{"compound": "monoclinic Ca2Mg2WSb2O12", "space_group": "C2/m, monoclinic", "system": "pair: Ca Mg", "method": "PET-MAD scaled to r2SCAN, in a cluster expansion on structures that the potential relaxed and DFT didn't", "remark": "or higher", "order–disorder transition temperature from an MLIP-based cluster expansion scaled to DFT [K]": 4000, "DFT-scaled temperature for complete loss of chemical long-range order from an MLIP cluster expansion (CE) [K]": 4000}